| Crystal | Space group | Functional | Result |
|---|---|---|---|
| MgSnN2 | P3m1 | RPBE | unit cell volume 60.61 Å³; number of formula units Z 1 |
| ordered Sc0.5In0.5N | P3m1, No. 156 | r2SCAN | unit cell volume (4 atoms) 60.04 Å³ |
| Nb-Co-Ru compound NbCo2Ru | P4/mmm, No. 123 | PBEsol | unit cell volume (4 atoms) 49.89 Å³; volume per atom 12.47 Å³ |
| LiFe2OsO6 | R3 | HSE06 | cell volume (hexagonal axes, Z = 3) 308.7 Å³ |
| ZnAlPS | R3m, No. 160 | r2SCAN | unit cell volume (hexagonal axes, 12 atoms) 240.2 Å³; volume per atom 20.02 Å³ |
| W-Cu compound WCu8 | I4/mmm, No. 139 | PET-OMat-S (machine-learned potential) | cell volume V 223.4 Å³; number of atoms in the cell 18 |
| SrHgC2O6 | R-3, No. 148 | PBEsol | conventional cell volume (hexagonal axes, 30 atoms) 398.1 Å³ |
| gallium aluminum oxide GaAl3O6 | R3, No. 146 | r2SCAN | conventional cell volume (hexagonal axes) 263.2 Å³; number of formula units Z 3 |
| Co8CrTi4Si16O51 | P1 | r²SCAN+U+rVV10 | unit cell volume (Z = 1) 1135 Å³ |
| Ba-Nd-Zn compound Ba2NdZn6 | Imma, No. 74 | r2SCAN | conventional cell volume (36 atoms) 869.4 Å³; volume per atom 24.15 Å³ |
| zinc zirconium oxide Zn2ZrO4 | Imma, No. 74 | PET-MAD-S 1.6 (machine-learned potential) | unit cell volume 330.4 Å³; number of atoms in the cell 28 |
| Ti-Mo compound TiMo7 | Cmmm, No. 65 | HSE06 | conventional cell volume (Z = 2) 245.7 Å³; volume per atom 15.36 Å³ |